DFT results

With PBEsol, we obtain for Na₄O₈SSe (space group #22) a unit cell volume (56 atoms) of 748.3 Å³.
Calculations on Cu₂GaSr (space group #166) with PBEsol yield a unit cell volume (hexagonal axes, 12 atoms) of 243.0 Å³.